Calculated properties

The (010) surface of BiAsO4 [P21/c] (ending in half a plane of O over O, BiO, As, O, O, As, BiO, O, 2 O and O) was studied in DFT-r2SCAN, where its surface formation energy equals 0.52 J/m^2.
Pt₂LaB₂C (100) [I4/mmm] (9.6 Å film) was studied in r2SCAN+SOC (remark: doubtful: it includes the strain energy of another functional's geometry), where its surface formation energy equals 1.83 J/m^2.
Within DFT-r2SCAN, the (041) surface of CsLaCdTe3 [Cmcm] is found to have a surface formation energy of 0.27 J/m^2.
Ga₄Co (100) [Im3̄m] (a half-occupied layer of Co termination above 4 Ga) was studied in DFT-r2SCAN, where its surface formation energy equals 1.05 J/m^2.
Be₈Zn₈PbGe₁₅N₃₂ (112) [P4̄] was studied in DFT-r2SCAN (remark: may be polar), where its surface formation energy equals 2.54 J/m^2.
Within DFT-r2SCAN, GaYTeO₆ (101̄2) [P3̄1c] is found to have a surface formation energy of 1.23 J/m^2.
AlHg₂CuSe₄ (101) [I4̄] was studied in r2SCAN+rVV10 (remark: may be polar), where its surface formation energy equals 0.52 J/m^2.
Within DFT-r2SCAN, Ga₄CaO₇ (111) [C2/c] (O termination above Ca, Ga and O) is found to have a surface formation energy of 1.11 J/m^2.
Within DFT-r2SCAN, the (041) surface of Cu2MgIn2S5 [C222] (remark: may be polar) is found to have a surface formation energy of 0.65 J/m^2.
Al₂Pt₂Ba (101) [I4/mmm] (8.0 Å film) was studied in WC (remark: doubtful: it includes the strain energy of another functional's geometry), where its surface formation energy equals 1.23 J/m^2.
Mg₅Y₃ (110) [Cmmm] (a half-occupied layer of Mg termination above YMg) was studied in DFT-r2SCAN, where its surface formation energy equals 1.01 J/m^2.
Within DFT-r2SCAN, PbSb2O6-type SrSb₂O₆ (101̄1) [P3̄1m] (O termination above O and Sb) is found to have a surface formation energy of 0.98 J/m^2.
Si₂B₁₁P (100) [Cm] was studied in DFT-r2SCAN (remark: may be polar), where its surface formation energy equals 2.94 J/m^2.
Within DFT-r2SCAN, Bi₂Zr (112) [I4/mcm] is found to have a surface formation energy of 0.79 J/m^2.
In₂Cu₂Te₃S (210) [C2] was studied in r2SCAN+rVV10, where its surface formation energy equals 0.53 J/m^2.
Within DFT-r2SCAN, the (110) surface of antiperovskite Ca3SnO [Pm-3m] (remark: may be polar) is found to have a surface formation energy of 1.41 J/m^2.
Mg₃N₆Te₂ (011̄5) [R3̄] was studied in r2SCAN+rVV10, where its surface formation energy equals 1.03 J/m^2.
Ga₂Au₈Sb (110) [C2/m] (11.2 Å film) was studied in DFT-PBEsol (remark: doubtful: the cells may differ in a second way, such as a distortion that only some of them made, so their differences needn't come from the stated change), where its surface formation energy equals 0.71 J/m^2.
SnPt₆Zr (113) [P4/mmm] was studied in r2SCAN+rVV10, where its surface formation energy equals 2.10 J/m^2.
Within DFT-r2SCAN, Al₄AuCaGe₂ (0001) [R3̄m] (a half-occupied layer of Ca termination above Ge) is found to have a surface formation energy of 1.02 J/m^2.
ZnGeO₃ (0001) [P3₁12] was studied in DFT-r2SCAN, where its surface formation energy equals 0.55 J/m^2.
The (102) surface of FeCoGe2 [P21] was studied in DFT-r2SCAN, where its surface formation energy equals 1.22 J/m^2.
Within DFT-r2SCAN, the (101) surface of HfMn2Ga5 [I4/mmm] is found to have a surface formation energy of 1.30 J/m^2.
BiMg₂N (101̄0) [P6₃/mmc] was studied in DFT-r2SCAN, where its surface formation energy equals 0.76 J/m^2.